{"compound": "Ti2AlC(0001) on an YRh2(111) substrate", "method": "r²SCAN+rVV10", "work of separation [J/m²]": 3.78, "shortest distance across [Å]": 2.56, "contact potential [eV]": 0.621}
{"compound": "CoNbSi", "space_group": "Pnma", "method": "r²SCAN", "permittivity at 633 nm (ε1)": 6.0, "permittivity at 633 nm (ε2)": 27}